Simulation summary

Rb2WO3(TeO3) (space group P2_13, No. 198) | r²SCAN, harmonic, at constant volume | harmonic heat capacity at 298 K by r2SCAN: 201 J/(mol K)
MnCo4In (space group F-43m) | r2SCAN | energy above hull: 77 meV/atom | cohesive energy: 4.09 eV/atom | states at Fermi level: 0.88 per eV per atom | unenhanced Sommerfeld coefficient: 12.42 mJ/(mol K²) | density: 8.64 g/cm³
MoPt3 (space group Pm-3m, No. 221) | PBEsol+DMFT | electronic heat capacity coefficient γ: 25.232 mJ/(mol K²)
Mo2AlB2 (space group P4/mbm, No. 127) | r2SCAN | energy above hull: 0.0 meV/atom | cohesive energy: 5.95 eV/atom | states at Fermi level: 0.45 per eV per atom | unenhanced Sommerfeld coefficient: 5.30 mJ/(mol K²) | density: 7.38 g/cm³
Zr2Ru3Sb2 (space group R3m) | r2SCAN | vibrational entropy (50 K): 14.0 J/(mol K) | vibrational entropy (100 K): 64.4 J/(mol K) | vibrational entropy (200 K): 156.8 J/(mol K) | vibrational entropy (298 K): 220.5 J/(mol K) | vibrational entropy (600 K): 338.8 J/(mol K) | vibrational entropy (1000 K): 427.0 J/(mol K)
TaMo2Fe9 (space group R-3m, No. 166) | r2SCAN | energy above hull: 212 meV/atom | cohesive energy: 4.93 eV/atom | states at Fermi level: 0.80 per eV per atom | unenhanced Sommerfeld coefficient: 22.7 mJ/(mol K²) | density: 9.34 g/cm³ | formation energy with spin-orbit coupling: 0.166 eV/atom
Sc(H2PO4)3 (space group R3c) | r2SCAN | vibrational entropy (50 K): 37 J/(mol K) | vibrational entropy (100 K): 103 J/(mol K) | vibrational entropy (200 K): 224 J/(mol K) | vibrational entropy (298 K): 330 J/(mol K) | vibrational entropy (600 K): 581 J/(mol K) | vibrational entropy (1000 K): 807 J/(mol K)
MgSc2Ta3N6 (space group C2/m, No. 12) | r2SCAN | energy above hull: 112 meV/atom | cohesive energy: 6.78 eV/atom | states at Fermi level: 0.26 per eV per atom | unenhanced Sommerfeld coefficient: 7.4 mJ/(mol K²) | density: 9.60 g/cm³ | formation energy with spin-orbit coupling: -1.582 eV/atom